Formula	Symmetry	Method	ΔHf [eV/atom]
Ca₄NdO₁₀B₃	No. 8	r2SCAN	-3.2
FeZr₃Si₃	No. 12	r2SCAN	-0.9
ScZrFe2	P4/mmm	r2SCAN	0.0
Zn₄VNb	No. 216	r2SCAN	-0.1